1. RuFeCoGa (space group F-43m): DFT-LDA magnetic moment 1.02 μB/atom
2. Al2Te3 (space group P3m1, No. 156): r2SCAN+rVV10 magnetic moment 0.00 μB/atom
3. AsMgO5V (space group P212121, No. 19): DFT (r2SCAN) magnetic moment 0.00 μB/atom
4. CaIrP, (100)-cut slab, thickness t ≈ 8 Å (ordered-cell indices), Sr substitution at the outermost Ca sites: HISS magnetic moment 0.01 μB/atom
5. CrO56S7Te16 (space group Pm, No. 6): r2SCAN+rVV10 magnetic moment 0.00 μB/atom
6. F5MoZn (space group C2/c, No. 15): r2SCAN+U magnetic moment 0.00 μB/atom
7. H6Li3Re (space group Fm-3m, No. 225): PBEsol+SOC magnetic moment 0.19 μB/atom
8. Cu2Fe5Pd (space group Imm2, No. 44): HISS magnetic moment 1.98 μB/atom
9. MgO4Ti2 (space group P1, No. 1): r2SCAN+U magnetic moment 0.00 μB/atom
10. HfZr3O8 (space group P1): DFT (r2SCAN) magnetic moment 0.00 μB/atom
11. Fe3O8V2 (space group Cmc21, No. 36): r2SCAN+U magnetic moment 0.46 μB/atom
12. (0001)-oriented Co3V surface (space group P63/mmc, No. 194), 12.0 Å thick layer: DFT (PBEsol) (remark: doubtful) magnetic moment 0.45 μB/atom
13. Cu3In6SiTe13Tl (space group P1, No. 1): r2SCAN+rVV10 magnetic moment 0.00 μB/atom
14. Ca2Se3Y (space group P-3m1, No. 164): r2SCAN+rVV10 magnetic moment 0.00 μB/atom
15. As2MnNi (space group Pmn21, No. 31): DFT (r2SCAN) magnetic moment 0.00 μB/atom
16. CoSn2Y8 (space group C2/m, No. 12): DFT (r2SCAN) magnetic moment 0.00 μB/atom
17. SbSc4Te3 (space group I4/mmm, No. 139): r2SCAN+rVV10 magnetic moment 0.00 μB/atom
18. W2V2STe7 (space group P3m1), +1% biaxial strain in the (0001) plane: rev-vdW-DF2 magnetic moment 0.15 μB/atom
19. SrLa2MgCo (space group P4/mmm): DFT (r2SCAN) magnetic moment 0.00 μB/atom
20. Co3CuNi2 (space group P3m1, No. 156): LDA (VWN) magnetic moment 0.99 μB/atom
21. Hf3LiSe6 (space group P-31m, No. 162): r2SCAN+rVV10 magnetic moment 0.00 μB/atom
22. Eu(OH)2I (space group P21/m): r2SCAN+rVV10 magnetic moment 1.03 μB/atom
23. Fe17K13O32 (space group I-4, No. 82): r2SCAN+U magnetic moment 0.08 μB/atom
24. MnSn2Te4 (space group C2/m, No. 12), parallel spins: DFT-LDA magnetic moment 0.50 μB/atom